Computed values

LDA predicts that AuCu3-type YIn3 in Pm-3m (at 4 GPa) has a density of states within about 0.2 eV of the Fermi level of 0.430 states/eV per atom.

r²SCAN predicts that HfNb3N4 in Imm2 has a density of states within about 0.2 eV of the Fermi level of 0.338 states/eV per atom.

r²SCAN gives Lu in P63/mmc (at 4 GPa) a density of states within about 0.2 eV of the Fermi level of 1.508 states/eV per atom, a Drude plasma energy (mean over directions) of 4.521 eV, a Drude plasma energy (in the basal plane) of 3.780 eV, a Drude plasma energy (along c) of 5.722 eV, a resistivity times mean free path, ρλ (mean over directions) of 9.395 10⁻¹⁶ Ω m² and a resistivity times mean free path, ρλ (in the basal plane) of 13.89 10⁻¹⁶ Ω m².

GGA-PBEsol predicts that VTaNbC3 in I4mm has a density of states within about 0.2 eV of the Fermi level of 0.413 states/eV per atom, a shear modulus (Hill average) of 216.7 GPa, a Young's modulus (Hill average) of 530.0 GPa, an elastic constant C11 of 623.2 GPa, an elastic constant C12 of 238.3 GPa and an elastic constant C13 of 125.7 GPa.

GGA-PBEsol predicts that TaHfC2 in R-3m (in the TaNbC2 lattice) has a density of states within about 0.2 eV of the Fermi level of 0.262 states/eV per atom and a mean Fermi velocity of 7.726 10⁵ m/s.

revPBE predicts that anti-CdI2-type tantalum hemicarbide has a density of states within about 0.2 eV of the Fermi level of 0.237 states/eV per atom.

PW91 gives TiNbCN in P4/mmm a density of states within about 0.2 eV of the Fermi level of 0.365 states/eV per atom and a mean Fermi velocity of 7.491 10⁵ m/s.

WC+SOC gives AuIn2 in Fm-3m (+3% biaxial strain in the (111) plane, other dimensions held) a density of states within about 0.2 eV of the Fermi level of 0.358 states/eV per atom and a mean Fermi velocity of 11.12 10⁵ m/s.

GGA-PBE gives B2 ScAg (ε_[001] = +2%, uniaxial) a density of states within about 0.2 eV of the Fermi level of 0.876 states/eV per atom, a mean Fermi velocity of 4.240 10⁵ m/s, a Drude plasma energy (mean over directions) of 4.806 eV, a Drude plasma energy (in the basal plane) of 4.775 eV, a Drude plasma energy (along c) of 4.867 eV and a resistivity times mean free path, ρλ (mean over directions) of 10.65 10⁻¹⁶ Ω m².

GGA-PBEsol gives B2 titanium aluminide in Pm-3m a density of states within about 0.2 eV of the Fermi level of 1.159 states/eV per atom and a mean Fermi velocity of 2.750 10⁵ m/s.

GGA-PBE predicts that Al (aluminum) has a density of states within about 0.2 eV of the Fermi level of 0.386 states/eV per atom, a mean Fermi velocity of 15.05 10⁵ m/s, an elastic constant C11 of 118.0 GPa, an elastic constant C12 of 59.24 GPa and an elastic constant C44 of 38.80 GPa. When it is measured, the C11 is 108 GPa (fcc, single crystal, 298 K), the C12 is 61.3 GPa (fcc) and the C44 is 28.2 GPa (fcc, 298 K).

LDA predicts that Os in P63/mmc has a density of states within about 0.2 eV of the Fermi level of 0.567 states/eV per atom and a mean Fermi velocity of 8.094 10⁵ m/s.